Simulation summary

Crystal & Symmetry & Case & Method & Remark & Result \\
\hline
Mn-Ag-Zn compound MnAgZn$_6$ & P4/mmm, no. 123 & - & DFT (r2SCAN) & - & K$_0$ 98 GPa \\
UNaBrCl$_4$ & C2/m, no. 12 & - & r2SCAN+U & - & N$_v$ at 300 K 9e+20 cm⁻³; energy offset ΔE to the next same-spin valence band 0.02 eV; absolute energy difference between the majority- and minority-spin VBMs 1.08 eV \\
Ag$_2$Sr$_2$SbP & P$\bar{6}$m2, no. 187 & - & r2SCAN+rVV10 & may be too low, without LO-TO splitting & high-frequency edge of the phonon DOS 243 cm^-1 \\
Rh-Pd-Zn-Al compound RhPdZnAl & P4mm, no. 99 & +3% uniaxial strain along [110] & PET-MAD-S 1.6 (machine-learned potential) & - & lowest optical phonon frequency at Γ (imaginary shown as negative) 107.7 cm^-1 \\
Pd-Ag-Cu compound Pd$_{12}$Ag$_3$Cu & P4/mmm, no. 123 & neutral V$_\text{Pd}$ (site 2 of 5), 32-atom cell & DFT (r2SCAN) & - & D(E) averaged from about 0.4 eV below to about 0.4 eV above E$_F$ 0.921 states/eV per atom \\
Ba$_8$PN$_3$I$_4$ & R$\bar{3}$m, no. 166 & - & r2SCAN+rVV10 & - & hull distance 38 meV atom⁻¹; cohesive energy E$_c$ 3.97 eV per atom; crystal density 5.21 g cm⁻³; formation energy with SOC -1.367 eV per atom \\
Ce$_3$Al$_4$Si$_6$ (cerium aluminum silicide) & P$\bar{3}$m1, no. 164 & - & DFT (r2SCAN) & - & 3p orbital population per Si atom (occupied states) 3.0; centroid of the occupied Si 3p PDOS (E$_F$ = 0) -3.36 eV \\
amorphous C52Si24N14O10 at 2.413 g/cm³ & - & - & r2SCAN+rVV10 & a learned potential made the glass & isochoric specific heat capacity from harmonic phonons at 100 K 0.187 J/(g K); isochoric specific heat capacity from harmonic phonons at 150 K 0.346 J/(g K); isochoric specific heat capacity from harmonic phonons at 200 K 0.499 J/(g K); isochoric specific heat capacity from harmonic phonons at 250 K 0.636 J/(g K); isochoric specific heat capacity from harmonic phonons at 300 K 0.756 J/(g K); isochoric specific heat capacity from harmonic phonons at 400 K 0.946 J/(g K) \\
Hf-Fe-Zn compound Hf$_6$FeZn$_2$ & P$\bar{6}$2m, no. 189 & - & r2SCAN+SOC & - & orbital magnetic moment of iron with spins along [120] 0.025 μB; local orbital moment on Fe for spin quantisation along the a axis 0.025 μB \\
NiCr$_2$Te$_6$ (nickel chromium telluride) & P$\bar{3}$1m, no. 162 & - & r2SCAN+rVV10 & - & K$_0$ 37 GPa \\
GaAlP$_2$O$_8$ & Cm, no. 8 & - & DD-r2SCANH+SOC & - & theoretical band gap 7.81 eV \\
Li$_2$PtH$_6$ (lithium platinum hydride) & Fm$\bar{3}$m, no. 225 & Ca$_\text{Li}$ & r2SCAN with HSE06 band edges & - & (+1/0) thermodynamic transition level above the valence band edge 3.86 eV; (+1/0) thermodynamic transition level below the conduction band edge 0.03 eV \\